Computed values

Fe2Si5V4 (Ibam), temp. 600 K; r2SCAN (remark: metallic, and in good metals electrons carry most of the heat; the lattice part leaves out scattering by electrons, so may be too high); lattice thermal conductivity: 4.8 W/(m K); isotopically pure lattice thermal conductivity: 4.8 W/(m K); lattice thermal conductivity in 100 nm grains: 3.8 W/(m K); lattice thermal diffusivity: 1.5 mm²/s; isochoric heat capacity: 3.22 MJ/(m³ K); heat capacity weighted anharmonic linewidth percent of frequency: 1.9
Mo2SeTe3 (P3m1), temp. 300 K; r2SCAN+rVV10; lattice thermal conductivity (a): 28 W/(m K); lattice thermal conductivity (b): 28 W/(m K); lattice thermal conductivity (c): 1.6 W/(m K)
MnSbSe4 (C2/m), temp. 600 K; r2SCAN+rVV10 (remark: metallic, and in good metals electrons carry most of the heat; the lattice part leaves out scattering by electrons, so may be too high); lattice thermal conductivity: 3.4 W/(m K); isotopically pure lattice thermal conductivity: 3.4 W/(m K); lattice thermal conductivity in 100 nm grains: 2.6 W/(m K); lattice thermal diffusivity: 2.0 mm²/s; isochoric heat capacity: 1.71 MJ/(m³ K); heat capacity weighted anharmonic linewidth percent of frequency: 2.4
GeMnO6Sn (P42nm), temp. 300 K; r2SCAN+U; lattice thermal conductivity: 23 W/(m K); isotopically pure lattice thermal conductivity: 24 W/(m K); lattice thermal conductivity in 100 nm grains: 12 W/(m K); lattice thermal diffusivity: 8.0 mm²/s; isochoric heat capacity: 2.88 MJ/(m³ K); heat capacity weighted anharmonic linewidth percent of frequency: 0.88